formula & space group & system & functional & result \\
\hline
Cs$_2$HfW$_3$O$_{12}$ & C2 & - & DFT (r2SCAN) & abs(C$_Q$) for Hf 531 MHz; highest Hf NQR frequency 114 MHz \\
Pnma NaMgF$_3$(010) grown on Pbca HfO$_2$(010) & - & - & r2SCAN+rVV10 & interfacial work of separation 1.97 J m⁻²; shortest interfacial contact distance 1.94 Å; interface dipole -1.44 eV \\
La$_2$MgAl$_7$ & P$\bar{4}$m2 & - & DFT (r2SCAN) & worst-axis ρ$_{0λ}$ 18.5 ×10⁻¹⁶ Ω m² \\
Bi$_2$ZnO$_4$ & C2/m & valence-band holes & HSE06 + spin-orbit coupling & thermopower S with 1e+18 carriers/cm³ at 600 K 615 uV/K; thermopower S with 1e+19 carriers/cm³ at 600 K 418 uV/K; thermopower S with 1e+20 carriers/cm³ at 600 K 232 uV/K; thermopower S with 1e+21 carriers/cm³ at 600 K 112 uV/K \\